r²SCAN+rVV10 run on Si39Sb19Te11Se31 glass (at.%) (remark: a learned potential made the glass) finished: optical dielectric constant = 11.0, static relative permittivity = 16.6